Experimental results

Experiment gives ZnO (polycrystal, hexagonal, isotropic average from single-crystal data, 293 K) a bulk modulus of 143 GPa.
Experiments find that FeCr2O4 (chromite, spinel, adiabatic, 298 K) has a bulk modulus of 203.3 GPa.
Experiment gives Al69Zr25Fe6 (Pm-3m, L1_2, 298 K) a bulk modulus of 103 GPa.
Experiment gives W a bulk modulus of 300 GPa.
Experiment gives InP (F-43m, zincblende) a bulk modulus of 71.1 GPa.